DFT results

With PET-OMAD-S (machine-learned potential), we obtain for MgH2 (Pnma) a total energy with respect to the rutile-type structure of 61.91 meV/atom.